Calculated properties

Task: estimate the HSE06+D3(BJ) result for SbTeCl (C2/m).
Answer: volume of the unit cell 346.2 Å³, number of atoms in the cell 12 and volume per atom 28.85 Å³

Q: What does MACE-MPA-0 (machine-learned potential) give for Mn$_2$STe (P3m1)?
A: The volume of the unit cell (4 atoms) is 80.43 Å³.

Task: estimate the PBEsol result for CaNiF$_6$ (R-3).
Answer: volume of the unit cell (hexagonal axes) 312.5 Å³ and number of formula units Z 3

Q: What does r2SCAN give for WFe$_2$ (P6$_3$/mmc)?
A: The volume of the unit cell (12 atoms) is 154.8 Å³ and the volume per atom is 12.90 Å³.

Q: What does r2SCAN give for MgInGa6 (P4/mmm)?
A: The volume of the unit cell (8 atoms) is 151.9 Å³ and the volume per atom is 18.99 Å³.

Task: estimate the r²SCAN+rVV10 result for MgYPd2 (P4/mmm).
Answer: volume of the unit cell 73.94 Å³ and number of atoms in the cell 4

Q: What does MACE-MPA-0 (machine-learned potential) give for Ca$_2$CuO$_2$Cl$_2$ (calcium copper oxychloride) (I4/mmm)?
A: The volume of the unit cell (14 atoms) is 237.2 Å³ and the volume per atom is 16.94 Å³.

Q: What does PBE give for KLiZrS3 (Cmcm)?
A: The volume of the unit cell is 539.7 Å³, the number of atoms in the cell is 24 and the volume per atom is 22.49 Å³.

Task: estimate the r²SCAN+D3(BJ) result for TaPt$_4$S$_7$Se$_3$ (P3m1).
Answer: volume of the unit cell (Z = 1) 296.7 Å³

Task: estimate the PET-OMat-S (machine-learned potential) result for MgCdMo$_2$N$_4$ (P-3m1).
Answer: volume of the unit cell 85.91 Å³, number of atoms in the cell 8 and volume per atom 10.74 Å³

Task: estimate the SevenNet-0 (machine-learned potential) result for K2AgNiF6 (Fm-3m).
Answer: volume of the unit cell 606.7 Å³ and number of atoms in the cell 40

Q: What does r²SCAN+rVV10 give for RuPdSi (F-43m)?
A: The volume of the unit cell (Z = 4) is 176.1 Å³.

Q: What does EAM (force field) give for Ti$_4$Al$_3$ (P6/mmm) (remark: doubtful: it relaxed to a cell whose proportions differ from the given one's by over 8%)?
A: The volume of the unit cell (7 atoms) is 117.3 Å³.

Task: estimate the r2SCAN result for URh2Si2 (I4/mmm).
Answer: volume of the unit cell 164.2 Å³, number of formula units Z 2 and volume per atom 16.42 Å³

Task: estimate the r2SCAN result for Cu$_8$Ga (I4/mmm).
Answer: volume of the unit cell (18 atoms) 212.2 Å³

Task: estimate the MACE-MPA-0 (machine-learned potential) result for Co$_3$Ag$_3$Cu$_3$In$_2$Pd (P3m1).
Answer: volume of the unit cell 200.6 Å³ and number of atoms in the cell 12